Simulation summary

Co$_3$Cu$_2$Fe$_3$ [Cmmm]; PET-OMat-S (machine-learned potential); heat of formation 0.07 eV/atom
P63mc AlN(11-20) on 4H SiC(11-20); r²SCAN+rVV10; ideal work of separation 4.65 J/m²; shortest cross-interface distance d$_{min}$ 1.82 Å; interface dipole -1.70 eV
CuIn$_3$La$_{12}$ [P4/mmm]; r2SCAN; V$_{zz}$ at the Cu nucleus 1.38 ×10²¹ V/m²; EFG asymmetry parameter η at the Cu site 0.00; size of the Cu NMR quadrupolar coupling C$_Q$ 7.34 MHz; highest-frequency Cu NQR line 3.67 MHz
FeCN$_4$H$_7$S [P$\bar{1}$]; r²SCAN+rVV10; shear modulus of elasticity 8 GPa; Young's modulus 21 GPa
AgCuCdGeSe4 [I-4], interstitial Ni; r²SCAN, against HSE06's band edges; donor level below the CBM 0.25 eV; ionisation energy of the defect's deepest level with respect to the closer band edge 0.25 eV
CrFeO$_6$Y$_2$ [P2$_1$/c], T/K = 300; r²SCAN+U; lattice thermal conductivity along the a axis 6.6 W/m-K; κ$_L$,b 6.5 W/m-K; c-axis phonon thermal conductivity k$_{ph}$ 6.8 W/m-K
BaCClNS [P2$_1$/m], T/K = 300; r2SCAN; 100 × F$_{cubic}$/F$_{harmonic}$ at classical thermal displacements 18
TiS$_2$ (titanium disulphide) [P6$_3$/mmc]; r²SCAN+rVV10; conduction-band density-of-states effective mass 1.8 m0; CB effective density of states at 300 K 5.9e+19 per cm³; E$_{CB2}$ − E$_{CB1}$ 0.16 eV; hole effective mass m$_h$* 0.25 m0; valence band DOS mass 0.77 m0; valence band effective density of states N$_v$ at 300 K 1.7e+19 per cm³
CoGaTh [P$\bar{6}$2m]; r2SCAN; bare conduction-electron plasma energy E$_p$ 3.15 eV; minimum unscreened plasma energy over polarizations 2.74 eV; lowest plasmon frequency 15.09 eV; solar absorptance at zero transmittance 40 %; VLT (10 nm film) 19 %; width of the hyperbolic region 0.00 eV
CH3Cl [Cmc21]; HSE06+D3; computed direct gap E$_g$,dir 7.271 eV
Br$_4$MgV [P2/m]; r²SCAN+U+rVV10; energy above the convex hull 0.0 meV/atom; calculated density 4.20 g/cm³
Tl2O3 [R-3c]; r2SCAN; V$_{zz}$ at the Tl nucleus 12.5 ×10²¹ V/m²; EFG asymmetry parameter η at the Tl site 0.00; V$_{zz}$ at the O nucleus -5.97 ×10²¹ V/m²; EFG asymmetry parameter η at the O site 0.53; size of the O NMR quadrupolar coupling C$_Q$ 3.69 MHz; highest-frequency O NQR line 1.06 MHz
Ce$_3$LiNa$_4$Se$_8$ [R$\bar{3}$m]; r²SCAN+rVV10; average on-site force constant of Na 29 N/m; average on-site force constant of Li 11 N/m; average on-site force constant of Ce 141 N/m; average on-site force constant of Se 67 N/m
K$_2$N$_6$NiO$_{12}$Sr [Fm$\bar{3}$]; r²SCAN+U; energy above the convex hull 111 meV/atom; calculated density 2.89 g/cm³
GaInS$_2$Se [Cmc2$_1$]; B1WC; strong-absorption edge at α = 10 × 10⁴ cm⁻¹ 3.343 eV; reflectance at 589 nm 21.74 %; n at 589 nm 2.747; imaginary part of the refractive index at 589 nm 0.000; n at 193 nm 2.815; imaginary part of the refractive index at 193 nm 1.818
Sr2SI2 [P-3m1]; HSE06+D3; lowest Γ-point phonon frequency excluding acoustic modes (imaginary reported as negative) 44.38 cm-1
S$_4$Te$_3$Y$_4$ [C2/m]; r2SCAN (remark: without LO-TO splitting); highest optical phonon frequency at Γ 320 cm-1
Cl$_7$Mo$_3$S [P3m1]; r²SCAN+U+rVV10; calculated density 3.61 g/cm³
Br$_4$I$_2$TeTl$_2$ [I4/m]; r2SCAN; E$_g$ (r2SCAN, no SOC) 1.93 eV
Ca4Ir2InGaN2 [I4/mmm]; HSE06; incompressibility 82 GPa
AlBiO$_3$ [I4/mcm]; HSE06; computed smallest valence-to-conduction band separation at the same k-point 2.71 eV; computed E$_{gap}$ with SO coupling 2.19 eV; computed direct band gap with SOC 2.23 eV
CaFe2O4-type BaLa$_2$O$_4$, fluorine replacing oxygen, 4c site (0.07, 0.25, 0.58), most favorable growth conditions for this defect; r²SCAN with HSE06 band edges (remark: further charges may be stable); formation energy at the VBM for charge state +1 -3.46 eV
RhTeCl [C2/m]; r²SCAN+rVV10; F$_{vib}$ including zero-point energy at 50 K 30 meV/atom; F$_{vib}$ including zero-point energy at 100 K 27 meV/atom; F$_{vib}$ including zero-point energy at 200 K 8 meV/atom; F$_{vib}$ including zero-point energy at 298 K -22 meV/atom; F$_{vib}$ including zero-point energy at 600 K -157 meV/atom; F$_{vib}$ including zero-point energy at 1000 K -394 meV/atom
Cd$_4$S$_3$Se [I4/mmm]; PBEsol; heat of formation -0.53 eV/atom
Sc6RhSn2 [P-62m]; r2SCAN; V$_{zz}$ at the Rh nucleus 15.2 ×10²¹ V/m²; EFG asymmetry parameter η at the Rh site 0.00; V$_{zz}$ at the Sn nucleus 16.5 ×10²¹ V/m²; EFG asymmetry parameter η at the Sn site 0.00
Ta3Mo [Immm]; r2SCAN; ħω_p 6.44 eV; √⟨v_F²⟩ 5.63 ×10⁵ m/s; product of electrical resistivity ρ and carrier mean free path λ 7.14 ×10⁻¹⁶ Ω m²; ħω_p,min 5.09 eV; largest intraband plasma frequency 7.66 eV; resistivity scaling figure of merit ρλ for the best axis 5.01 ×10⁻¹⁶ Ω m²
BiCaLaO$_6$Sr [P2$_1$]; r²SCANh; computed smallest valence-to-conduction band separation at the same k-point 4.11 eV; computed E$_{gap}$ with SO coupling 3.94 eV; calculated density 6.42 g/cm³; energy above the convex hull of competing phases -26 meV/atom
CaTi$_{0.125}$V$_{0.875}$O$_3$ [Pnma], random mixed crystal; r²SCAN+U; cell volume per atom 10.8 A^3/atom
S (elemental sulfur) [P2$_1$/c], (010) in-plane biaxial strain of +2%, no out-of-plane cell relaxation; r²SCAN+D3(BJ); mean nearest-neighbour distance 2.002 Å; shortest bond length from S to its first coordination sphere 1.973 Å; first-shell S bond distance (max.) 2.204 Å
alpha-lithium iridate [C2/m]; HSE06; cell volume per atom 9.1 A^3/atom
Th$_3$CmO$_8$ [R$\bar{3}$m]; r2SCAN; occupation number n_5f per Cm atom 6.8; Cm 5f band centre vs. E$_F$ (occupied states) -1.82 eV; electron occupation of the 2p subshell per oxygen atom 4.7; centre of gravity of the occupied O 2p states with respect to the Fermi energy -2.26 eV
As$_2$CoHf$_3$Ti$_3$ [P$\bar{6}$2m]; r2SCAN; cell volume per atom 16.9 A^3/atom